Computed values

DFT-PBEsol run on Ti6GaSb [Pm-3, cubic] finished: cell volume V = 131.5 Å³, number of formula units Z = 1
DFT-r2SCAN run on Zr5Si3S [P63/mcm] finished: volume of the unit cell = 328.7 Å³, number of atoms in the cell = 18
r²SCAN+D4 run on WO2 [R3m, rhombohedral] finished: volume of the unit cell (hexagonal axes, 9 atoms) = 103.4 Å³
PET-MAD-S 1.6+D3(BJ) (machine-learned potential) run on BiSb3Se2Te4 [Cm, monoclinic] finished: unit cell volume (Z = 2) = 627.5 Å³, volume per atom = 31.38 Å³